LaAs3O9 (space group C2221) | r²SCAN | Kurtz–Perry effective second-harmonic generation coefficient d_KP 0.55 pm/V | largest second-harmonic generation d coefficient for all-parallel polarisations 0.75 pm/V | Miller's delta 0.068 pm/V
Ga5P3SSe2 (space group Pmm2) | r²SCAN | Kurtz–Perry effective second-harmonic generation coefficient d_KP 31.2 pm/V | largest second-harmonic generation d coefficient for all-parallel polarisations 43.3 pm/V | Miller's delta 0.097 pm/V
CaMgO7Si2Sr (space group P21) | r²SCAN | Kurtz–Perry effective second-harmonic generation coefficient d_KP 0.11 pm/V | largest second-harmonic generation d coefficient for all-parallel polarisations 0.19 pm/V | Miller's delta 0.022 pm/V
GeO4Si (space group P3121) | r²SCAN | Kurtz–Perry effective second-harmonic generation coefficient d_KP 0.64 pm/V | largest second-harmonic generation d coefficient for all-parallel polarisations 0.92 pm/V | Miller's delta 0.147 pm/V
Hg3AsS4Br (space group P63mc) | r²SCAN | Kurtz–Perry effective second-harmonic generation coefficient d_KP 4.68 pm/V | largest second-harmonic generation d coefficient for all-parallel polarisations 5.64 pm/V | Miller's delta 0.027 pm/V
Ca10O25V6 (space group P-6) | r²SCAN | Kurtz–Perry effective second-harmonic generation coefficient d_KP 1.06 pm/V | largest second-harmonic generation d coefficient for all-parallel polarisations 1.54 pm/V | Miller's delta 0.081 pm/V
HfTiO4 (space group I41md) | r²SCAN | Kurtz–Perry effective second-harmonic generation coefficient d_KP 1.11 pm/V | largest second-harmonic generation d coefficient for all-parallel polarisations 2.72 pm/V | Miller's delta 0.012 pm/V
Bi4GeS7 (space group Cm) | r²SCAN | Kurtz–Perry effective second-harmonic generation coefficient d_KP 49.9 pm/V | largest second-harmonic generation d coefficient for all-parallel polarisations 88.2 pm/V | Miller's delta 0.022 pm/V
CdZn4Te4S (space group Imm2) | r²SCAN | Kurtz–Perry effective second-harmonic generation coefficient d_KP 36.7 pm/V | largest second-harmonic generation d coefficient for all-parallel polarisations 52.4 pm/V | Miller's delta 0.140 pm/V
BaC4Mg3O12 (space group R32) | r²SCAN | Kurtz–Perry effective second-harmonic generation coefficient d_KP 1.00 pm/V | largest second-harmonic generation d coefficient for all-parallel polarisations 1.45 pm/V | Miller's delta 0.209 pm/V
BeSe2Zn (space group I-42d) | r²SCAN | Kurtz–Perry effective second-harmonic generation coefficient d_KP 9.29 pm/V | largest second-harmonic generation d coefficient for all-parallel polarisations 12.7 pm/V | Miller's delta 0.074 pm/V
HfO9Si3Sr (space group P-6c2) | r²SCAN | Kurtz–Perry effective second-harmonic generation coefficient d_KP 0.20 pm/V | largest second-harmonic generation d coefficient for all-parallel polarisations 0.30 pm/V | Miller's delta 0.036 pm/V
Al2BaS6Si (space group P1) | r²SCAN | Kurtz–Perry effective second-harmonic generation coefficient d_KP 6.29 pm/V | largest second-harmonic generation d coefficient for all-parallel polarisations 9.51 pm/V | Miller's delta 0.129 pm/V
B3H4Na3O8 (space group Cc) | r²SCAN | Kurtz–Perry effective second-harmonic generation coefficient d_KP 0.34 pm/V | largest second-harmonic generation d coefficient for all-parallel polarisations 0.59 pm/V | Miller's delta 0.153 pm/V
As4S15Sr9 (space group R3m) | r²SCAN | Kurtz–Perry effective second-harmonic generation coefficient d_KP 13.8 pm/V | largest second-harmonic generation d coefficient for all-parallel polarisations 28.7 pm/V | Miller's delta 0.201 pm/V
C2CaN2O2 (space group R3c) | r²SCAN | Kurtz–Perry effective second-harmonic generation coefficient d_KP 2.43 pm/V | largest second-harmonic generation d coefficient for all-parallel polarisations 3.52 pm/V | Miller's delta 0.247 pm/V